Simulation summary

Formula  Symmetry  Method  Result
Ni5SnS2  I4/mmm  r²SCAN+rVV10  interband imaginary permittivity ε″ at 0.5 eV 55; interband imaginary permittivity ε″ at 0.75 eV 28; interband imaginary permittivity ε″ at 1 eV 28; interband imaginary permittivity ε″ at 1.25 eV 40; interband imaginary permittivity ε″ at 1.5 eV 25; interband imaginary permittivity ε″ at 2 eV 19
V₁₂RhSi₃  No. 47  r2SCAN meta-GGA  interband imaginary permittivity ε″ at 3 eV 20; interband imaginary permittivity ε″ at 5 eV 9.8
Y2Pt2Zn15  R-3m  r2SCAN meta-GGA  interband imaginary permittivity ε″ at 3 eV 14; interband imaginary permittivity ε″ at 5 eV 6.6
HfTi5C4  C2/m  r2SCAN meta-GGA  interband imaginary permittivity ε″ at 0.5 eV 55; interband imaginary permittivity ε″ at 0.75 eV 39; interband imaginary permittivity ε″ at 1 eV 31; interband imaginary permittivity ε″ at 1.25 eV 27; interband imaginary permittivity ε″ at 1.5 eV 22; interband imaginary permittivity ε″ at 2 eV 14